Computed values

Ru2W3CN4 (#156) / r²SCAN / unit cell volume (Z = 1): 103.9 Å³
intermetallic AlZr6Sn (#187) / MS-B86bl / cell volume (8 atoms): 173.5 Å³
barium lanthanum ruthenium oxide Ba2LaRuO6 (#148) / MACE-MPA-0+D3(BJ) (machine-learned potential) / unit cell volume (hexagonal axes): 474.9 Å³ / number of atoms in the cell: 30 / volume per atom: 15.83 Å³
PdGeTe (F-43m) / GGA-PBEsol / unit-cell volume: 257.1 Å³ / number of formula units Z: 4